DFT results

Calculations on magnesium monosulfide [P63/m] with r2SCAN+rVV10 yield a conventional cell volume of 325.7 Å³ and a number of atoms in the cell of 12.